Calculated properties

1. Mg2Si2As3P in C2: Meep, on r²SCAN with the gap of HSE06 flat-lens zone efficiency at λ = 365 nm 11 %